{"compound": "perovskite ZrCaS3", "system": "Ni_Zr", "method": "r2SCAN with HSE06 band edges", "remark": "further charges may be stable", "unpaired electron count at charge 0": 0.00, "unpaired electron count at charge -1": 1, "unpaired electron count at charge -2": 2}
{"compound": "Ca8AsP3I4", "space_group": "R-3m", "system": "P vacancy", "method": "r2SCAN+rVV10 with HSE06 band edges", "remark": "further charges may be stable", "unpaired electron count at charge +2": 1, "unpaired electron count at charge +1": 0.00}